Simulation summary

a dielectric-dependent hybrid with spin–orbit coupling run on Ba0.5Pb0.5HfO3/LaScO3 on Ba0.5Pb0.5HfO3(001) (remark: this method failed a lab check: barrier for electrons) finished: conduction-band edge of LaScO3 above that of Ba0.5Pb0.5HfO3 = 1.217 eV